DFT results

[DFT-r2SCAN] Fe6Ge2Si (No. 189): compression modulus = 175 GPa
[DFT-r2SCAN] Pt12Ni3W (No. 123): formation energy = -0.1 eV per atom
[r2SCAN with HSE06 band edges] AgZn2AlSe4 (I-42m), F on Se's site, in the growth that favours it most: defect formation energy of the +1 charge state for EF at the valence band edge = 0.73 eV, defect formation energy of the -1 charge state for EF at the valence band edge = 4.45 eV
[DFT-r2SCAN] IrSc6P2 (No. 189): absorption cross section per particle volume (C_abs/V) for a small sphere immersed in water, 400 to 700 nm = 18 μm²/μm³, absorption cross section per particle volume (C_abs/V) for a small sphere immersed in water, 700 to 1350 nm = 5.3 μm²/μm³
[r2SCAN+rVV10 with HSE06 band edges] B2 TbZn(100)/tetragonal Cu2CdSnS4(001) (remark: this method failed a lab check: a barrier's change between two metals on one substrate; 4f levels left out): ΦBn = 0.0360 eV, ΦBp = 1.03 eV
[DFT-r2SCAN] Ta4C2SbP (No. 187): N(EF) = 0.42 per eV per atom
[DFT (LDA)] GaIn3S3Se3 (No. 146), (0001) biaxial strain, ε∥ = -3%, ε⊥ = 0: E_strain = 26.66 meV per atom, mean in-plane stress σ∥ (positive = tensile) = -6.848 GPa
[r2SCAN+U+rVV10] CoMg2Cl6 (No. 162): electric field gradient Vzz at Mg = 0.26 ×10²¹ V/m², EFG asymmetry (Mg) = 0.00, magnitude of e²qQ/h at the Mg site = 1.27 MHz, frequency of the uppermost Mg NQR line = 0.382 MHz, electric field gradient Vzz at Co = 8.74 ×10²¹ V/m², EFG asymmetry (Co) = 0.00
[PBEsol + spin-orbit coupling] Sr2Sn2AsP (P4mm): root-mean-square Fermi velocity = 0.79 ×10⁶ m/s, electron–phonon coupling-weighted log-average phonon energy ħω_log = 8.8 meV, λ-weighted rms phonon frequency √⟨ω²⟩ = 12 meV, λ⟨(ħω)²⟩ = 66 meV², phonon energy ħω where cumulative λ(ω) reaches λ/2 = 8.5 meV, ħω_max = 41 meV
[Meep, on PBEsol] AlZn7Pr2 (No. 115), gap: HSE06, wavelength: 365, period: 100, width: 30, height: 150: wire-grid PER at 365 nm = 33.4 dB, transmittance of the wire-grid polariser at a wavelength of 365 nm = 66 %
[r2SCAN+rVV10] antimony pentachloride (No. 194): shortest Sb–Cl distance = 2.31 Å
[r2SCAN+SOC] Hf2TiRh3 (P4/mmm): calculated energy band gap = 0.0 eV
[r2SCAN+rVV10] Pa2O2SeS2 (No. 166): number of electrons in occupied 6d states per Pa atom = 2.0, occupied Pa 6d band centre relative to the VBM = -4.24 eV, number of electrons in occupied 5f states per Pa atom = 1.6, occupied Pa 5f band centre relative to the VBM = -2.63 eV, number of electrons in occupied 2p states per O atom = 4.5, occupied O 2p band centre relative to the VBM = -4.82 eV
[DFT-r2SCAN] Y2B5 (No. 14): ρλ along the worst axis = 48.3 ×10⁻¹⁶ Ω m²
[DFT-r2SCAN] AlCs3Ge2O7 (No. 15): one-dimensional rms displacement of Cs atoms at 298 K = 0.143 Å, one-dimensional rms displacement of Al atoms at 298 K = 0.101 Å, one-dimensional rms displacement of Ge atoms at 298 K = 0.100 Å, one-dimensional rms displacement of O atoms at 298 K = 0.131 Å
[DFT-HSE06] wurtzite zinc oxide, H_{i}-Mg_{Zn} complex: binding energy of the complex for (Mg_{Zn}-H_{i})^• from Mg_{Zn}^× + H_{i}^• (> 0 is attractive) = 0.00 eV
[r2SCAN+rVV10] fcc Cu(111)/SnSe(010) [Cmcm]: shortest distance across the interface = 2.66 Å, interface dipole = 0.817 eV
[DFT-r2SCAN] NpRbCs2O5 (No. 71), 237Np nuclear gamma resonance (NGR) spectrum: neptunium isomer shift referenced to NpAl2 = -81 mm/s, electric quadrupole interaction parameter eQV_zz for neptunium = -88.17 mm/s, electric field gradient Vzz at Np = -45.1 ×10²¹ V/m², EFG asymmetry (Np) = 0.08
[DFT-r2SCAN] Ni7Ga2Ge2 (P-6m2): ρλ along the worst axis = 65.7 ×10⁻¹⁶ Ω m²
[DFT-r2SCAN] La2SeSO6Cl2 (No. 6): ε∞ (isotropic average) = 2.825, direction-averaged n(0) = 1.681
[PET-OMat-S (machine-learned potential)] ordered ScP0.5As0.5 (No. 194): formation energy = -1.4 eV per atom
[DFT-r2SCAN] PtHfO4 (Cmmm): calculated minimum vertical gap between the valence and conduction bands = 0.97 eV
[DD-r2SCANH with spin-orbit coupling] VAg2LiO4 (No. 31): calculated energy band gap = 3.7 eV
[DFT-HSE06] half-Heusler IrHfAs: calculated minimum direct band gap = 0.384 eV, harmonic average of the effective mass of holes over crystal directions = 0.152 m0